- C6H8O4Zn (P-1), holes: r2SCAN+SOC (remark: The holes are so heavy that they may hop rather than move in bands, which the calculation assumes) Seebeck coefficient at 900 K (doping 1e+18 per cm³) 791 μV/K, Seebeck coefficient at 900 K (doping 1e+19 per cm³) 593 μV/K, Seebeck coefficient at 900 K (doping 1e+20 per cm³) 395 μV/K, Seebeck coefficient at 900 K (doping 1e+21 per cm³) 199 μV/K
- Rb2BaNpS4 (P2/m): r2SCAN+rVV10 site moments (Np) 2.95 μB
- 1T-PtS2 (P-3m1), Br on S's site, in the growth that favours it most: r2SCAN+rVV10 with HSE06 band edges formation energy with Fermi level at valence band top (charge +1) 1.18 eV, formation energy with Fermi level at valence band top (charge 0) 2.16 eV
- Ag8SiS6 (Pmn21): r2SCAN shifted to the HSE06 gap calculated onset above band gap 0.07 eV, onset of direct absorption at 10 per μm 2.88 eV, direct absorption at 589 nm 5.8 per μm, efficiency of an ideal solar cell 0.5 μm thick by direct absorption 30.7 %
- Mg4Au5Ge (P4/mmm): DFT-r2SCAN field gradient Vzz (Ge) -3.38 ×10²¹ V/m², field gradient's asymmetry (Ge) 0.00, quadrupole coupling size (Ge) 16.0 MHz, highest NQR line (Ge) 2.67 MHz
- Y6RhO12 (R-3): DFT-r2SCAN formation energy -3.19 eV/atom
- MgRh2Cu (C2/m): DFT-r2SCAN permittivity at 633 nm (ε1) -9.4, permittivity at 633 nm (ε2) 20
- TlCuCl2F (I4/mcm): r2SCAN shifted to the HSE06 gap refractive index at long wavelengths 2.12, electronic permittivity 4.50, refractive index at 589 nm 2.31, birefringence at long wavelengths 0.054, birefringence at 589 nm 0.138, onset of direct absorption at 1 per μm 2.68 eV
- BiAsO4 (I41/amd): DFT-r2SCAN calculated band gap 4.05 eV
- BaCaMgGa (F-43m): DFT-r2SCAN permittivity at 633 nm (ε1) -5.9, permittivity at 633 nm (ε2) 18
- YbAl3(BO3)4 (R32), at 300 K: DFT-r2SCAN lattice thermal conductivity within one 100 nm grain (a) 5.0 W/(m K), lattice thermal conductivity within one 100 nm grain (b) 5.0 W/(m K), lattice thermal conductivity within one 100 nm grain (c) 5.5 W/(m K)
- TlCuSnTe3 (P21/m): r2SCAN+rVV10 states at the Fermi level per eV per atom of its element (Tl 6s) 0.041, states at the Fermi level per eV per atom of its element (Tl 6p) 0.21, states at the Fermi level per eV per atom of its element (Cu 3d) 0.20, states at the Fermi level per eV per atom of its element (Sn 5s) 0.36, states at the Fermi level per eV per atom of its element (Sn 5p) 0.033, states at the Fermi level per eV per atom of its element (Te 5s) 0.010
- LiBi2Cl7 (P-1): r2SCAN+rVV10 field gradient Vzz (Li) -0.073 ×10²¹ V/m², field gradient's asymmetry (Li) 0.40, quadrupole coupling size (Li) 0.071 MHz, highest NQR line (Li) 0.036 MHz
- Rh5PtGa6 (Immm): DFT-r2SCAN permittivity at 633 nm (ε1) 1.8, permittivity at 633 nm (ε2) 12
- UHSe2 (R3m): r2SCAN+rVV10 hole mass (in the ab plane) 4.1 m_e
- Li2BeCl4 (Pnma): DFT-HSE06 calculated least direct gap 7.82 eV, calculated band gap with spin-orbit coupling 7.81 eV
- Dy-211 (BaDy2CuO5), at T = 600 K: DFT-r2SCAN lattice thermal conductivity 2.3 W/(m K), isotopically pure lattice thermal conductivity 2.3 W/(m K), lattice thermal conductivity in 100 nm grains 1.9 W/(m K), lattice thermal diffusivity 0.80 mm²/s, isochoric heat capacity 2.90 MJ/(m³ K), heat capacity weighted anharmonic linewidth percent of frequency 5.0
- NiPdZnGa (F-43m): DFT-r2SCAN volume 13.0 Å³/atom
- Sn5Te4 (P-31m): r2SCAN+rVV10 net magnetic moment 0.00 μB/atom
- V2O(PO4) (I41/amd), (110) surface, ending in half a plane of V2O4 over OP, V2O4 and OP: DFT-r2SCAN tensile surface stress averaged over directions 0.7 N/m
- Zr(C2O4)(OH)2 (C2/c): DFT-HSE06 electronic permittivity 2.99, refractive index 1.73, birefringence 0.202, reflectance below the gap 0.071, electronic polarisability 10.6 Å³ per formula unit
- LaCo2Cu (R-3m): DFT-r2SCAN permittivity at 633 nm (ε1) -2.1, permittivity at 633 nm (ε2) 21
- crystalline Zr3WC4 on amorphous ZrO2 with 2 O/nm² between them: r2SCAN with HSE06 band edges (remark: a learned potential made the glass; doubtful) hole barrier 4.175 eV
- Pb2(SeO4)F2 (C2/c), p-type carriers: r2SCAN+SOC highest power factor over relaxation time (300 K) 8.9 ×10¹⁰ W/(m K² s), highest power factor over relaxation time (600 K) 17 ×10¹⁰ W/(m K² s), highest power factor over relaxation time (900 K) 23 ×10¹⁰ W/(m K² s)
- AgNiSbS3 (P212121), Sr_Ag center, in the growth regime where the defect forms most readily: r2SCAN with HSE06 band edges formation energy with Fermi level at valence band top (charge +1) 0.40 eV, formation energy with Fermi level at valence band top (charge 0) 2.07 eV
- D022 VAl3, Au_V center, 11.1% Au doping: OFR2 density of states within about 0.4 eV of the Fermi level 0.310 states/eV per atom
- MgZr3 (I4/mmm), +1.5% biaxial strain in the (001) plane: BEEF-vdW (remark: doubtful: the average over energy may be far from the value at the Fermi level itself, and can even change the other way) density of states within about 0.2 eV of the Fermi level 0.870 states/eV per atom
- ordered TiS0.5Se1.5 (Pm): BEEF-vdW volume 23.1 Å³/atom
- SrV2O6 (Pnma), at T = 600 K: DFT-r2SCAN frequency below which heat is carried (50%) 81 cm-1, frequency below which heat is carried (90%) 601 cm-1
- Ca2PbO4 (Pbam): DFT-r2SCAN vibrational free energy (50 K) 55 meV/atom, vibrational free energy (100 K) 54 meV/atom, vibrational free energy (200 K) 44 meV/atom, vibrational free energy (298 K) 25 meV/atom, vibrational free energy (600 K) -69 meV/atom, vibrational free energy (1000 K) -251 meV/atom
- BaCe2ZnS5 (I4/mcm): DFT-r2SCAN energy above hull 3 meV/atom, cohesive energy 5.04 eV/atom, density 4.98 g/cm³
- KThPt4 (R32): DFT-r2SCAN bulk modulus 78 GPa